Calculated properties

Calculations on GaIn<sub>4</sub>As<sub>3</sub>P<sub>2</sub> (space group #160) with PET-MAD-S 1.6 (machine-learned potential) yield a cell volume (hexagonal axes) of 787.2 Å³ and a number of formula units Z of 3.

Calculations on L21 MnPd<sub>2</sub>Sb with rSCAN yield a unit cell volume of 266.5 Å³, a number of formula units Z of 4 and a volume per atom of 16.66 Å³.

Calculations on Rh<sub>3</sub>Sb (space group #139) with vdW-DF-cx yield a cell volume V of 120.2 Å³ and a number of atoms in the cell of 8.

Calculations on TmVSi<sub>2</sub>O<sub>7</sub> (space group #67) with PBE+U yield a unit cell volume (Z = 4) of 473.0 Å³.

With DFT (r2SCAN), we obtain for MgZnSe<sub>2</sub> (space group #115) a unit-cell volume of 97.72 Å³, a number of formula units Z of 1 and a volume per atom of 24.43 Å³.

With SevenNet-0 (machine-learned potential), we obtain for Cu<sub>2</sub>Al<sub>2</sub>S<sub>2</sub>TeSe (space group #1) a unit cell volume of 173.2 Å³ and a number of formula units Z of 1.

Calculations on Hg<sub>2</sub>GeSe<sub>4</sub> (space group #82) with r²SCAN+rVV10 yield a unit cell volume of 370.0 Å³ and a number of formula units Z of 2.

Calculations on ErHCl (space group R-3m) with r²SCAN+D3(BJ) yield a unit-cell volume (hexagonal axes) of 324.6 Å³ and a number of formula units Z of 6.

Calculations on gallium orthoniobate (GaNbO<sub>4</sub>) (space group #30) with DFT (r2SCAN) yield a cell volume V (Z = 2) of 127.7 Å³.

Calculations on CuGaP<sub>2</sub>Se<sub>6</sub> (space group #163) with r²SCAN+D3(BJ) yield a unit cell volume (Z = 2) of 444.3 Å³.

With SevenNet-0 (machine-learned potential), we obtain for Hf3N4 (space group R-3m) a unit cell volume (hexagonal axes) of 253.6 Å³ and a number of atoms in the cell of 21.

Calculations on Ca5ZnO6 (space group C2/m) with DFT (r2SCAN) yield a unit-cell volume (24 atoms) of 313.2 Å³.